compound  space group  system  theory  remark  maximum power factor divided by relaxation time at 300 K [×10¹⁰ W/(m K² s)]  maximum power factor divided by relaxation time at 600 K [×10¹⁰ W/(m K² s)]  maximum power factor divided by relaxation time at 900 K [×10¹⁰ W/(m K² s)]
K2Zr(BO3)2  R-3m  hole-type charge carriers  r2SCAN with spin–orbit coupling  -  9.4  18  27
BaMgP2O7  P21/c  hole-type charge carriers  HSE06 with spin–orbit coupling  The holes are so heavy that they may hop rather than move in bands, which the calculation assumes  4.1  5.2  5.6